First-principles data

La2Ru (Pnma) was studied in DFT-r2SCAN, where its unscreened Drude plasma energy equals 2.59 eV, its lowest principal unscreened plasma frequency equals 2.51 eV, its lowest bulk plasmon energy equals 10.69 eV, its solar-weighted absorptance of an optically thick sample equals 46 %, its daylight transmittance of a 10 nm film equals 20 % and its hyperbolic window width equals 0.00 eV. CeTcIrSi2 (I-4m2) was studied in DFT-r2SCAN, where its saturation magnetisation μ_0M_s equals 0.14 T and its spin polarization at the Fermi level equals 28 %.